First-principles data

DFT-PBEsol predicts that La2CaGeN [P4/mmm, #123] has an elastic constant C33 of 132.7 GPa, an elastic constant C44 of 45.10 GPa, a Poisson's ratio (Voigt–Reuss–Hill average) of 0.240, a vL (polycrystal) of 4.881 km s⁻¹, a speed of sound (shear waves, polycrystal) of 2.856 km s⁻¹ and a Debye temperature from elastic wave velocities of 329.1 K.

DFT (r2SCAN) predicts that Fe3ZrB2 [P6/mmm, #191] has a density of states N(E) averaged over approximately EF ± 0.4 eV of 0.631 states/eV per atom, a spin polarization around the Fermi energy of -46.70 % and a largest atomic spin magnetic moment of 1.373 Bohr magnetons.

AM05 gives ordered Na0.75Li0.25Cl [Imm2, #44] an electron band mass of 0.48 m₀.

DFT (r2SCAN) predicts that Na3Sc3TeS8 [R-3m] has an electron band mass of 1.20 m₀.

r²SCAN with HSE06 band edges predicts that Ag/AlGaAs2(001) (remark: this method failed a lab check: a barrier's change between two contacts on one III–V crystal; this method failed a lab check: a barrier's change between two nitrides or other such compounds on Si or Ge) has an n-type Schottky barrier height of 1.14 eV and a p-type Schottky barrier height of 0.599 eV.

r²SCAN + SOC predicts that YBr2Cl [C2/m, #12] has a spin-orbit-induced spin splitting in the valence band of 0.00 meV, a spin-splitting parameter α of the valence band of 0.00 eV Å, a spin splitting ΔCB of 0.00 meV and a SOC-induced spin-splitting parameter α (conduction band) of 0.00 eV Å.

DFT (r2SCAN) gives TaVGe2 [Pm] an E_form of -0.25 eV/atom.

r²SCAN+U predicts that the Ni 2p3/2 core level of NiO [Fm-3m] has a BE relative to the VBM of 855.97 eV.

DFT (r2SCAN) predicts that YLaGe3 [Cmcm, #63] has a width of the hyperbolic frequency range of 0.00 eV and a mean imaginary dielectric constant ε₂ due to interband transitions at wavelengths of 800 to 2500 nm of 37.

rVV10 predicts that half-Heusler CoTiSb has a spin magnetic moment of Ti of 0.00 Bohr magnetons and a spin magnetic moment of Co of 0.00 Bohr magnetons.

r²SCAN and r²SCAN+rVV10 gives ordered Hg0.5Cd0.5S [R3m, #160] a maximum polar-mode LO frequency ωLO of 297 cm-1.

DFT (r2SCAN) gives SrCo2GeN [Cmcm] a modulus of rigidity of 71.3 GPa, a Young's modulus of 175 GPa, a Poisson's ratio of 0.23, a mass per unit volume of 6.61 g/cc, a B of 108 GPa and an elastic anisotropy (universal index) of 0.32.

r²SCAN+rVV10 gives the NiAs-type RhTe(10-11)/orthorhombic La3TaO7(110) interface a minimum atom–atom distance between film and substrate of 1.94 Å.

DFT (r2SCAN) gives Zn4Se2STe [I-42m] a compression modulus of 65 GPa.

hybrid DFT (HSE06) gives CaGe3S4 [Cmcm, #63] a theoretical minimum direct band gap of 1.08 eV and a bandgap calculated with spin–orbit coupling (SOC) of 1.07 eV.

r²SCAN+rVV10 predicts that NiBaSb2 [Cmcm, #63] has a λ at the reflectance dip of 400 nm and a reflectance R(λ_dip) of 39 %.